Calculated properties

Zr₂Si in No. 140 by r2SCAN => volume of the unit cell (Z = 4) 232.8 Å³
InP by r2SCAN => volume of the unit cell (8 atoms) 206.1 Å³
WRu₂Al in No. 123 by PET-OMat-S (machine-learned potential) => volume of the unit cell (4 atoms) 56.97 Å³
CaLa₂Y₂W₂O₁₂ in No. 12 by r2SCAN => volume of the unit cell (38 atoms) 541.5 Å³
pyrochlore Pr₂Sn₂O₇ by r2SCAN => volume of the unit cell (Z = 8) 1215 Å³, volume per atom 13.81 Å³
N in No. 20 by MACE-MPA-0+D3(BJ) (machine-learned potential) => volume of the unit cell (8 atoms) 185.8 Å³
Cd₃Hg₂S₃Te₂ in No. 119 by PBEsol => volume of the unit cell 571.0 Å³, number of formula units Z 2
TiWRe₂ in No. 166 by r2SCAN => volume of the unit cell (hexagonal axes) 363.8 Å³, number of atoms in the cell 24